| Crystal | Symmetry | System | Functional | Result |
|---|---|---|---|---|
| CeOBiS2 | P4/nmm | (101) surface, 7.8 Å film | PBEsol | surface energy 0.72 J m-2 |
| CrSn$_2$F$_6$ | P$\bar{1}$ | - | r2SCAN+U+rVV10 | NN Cr–F separation 1.97 Å; NN Sn–F separation 2.15 Å |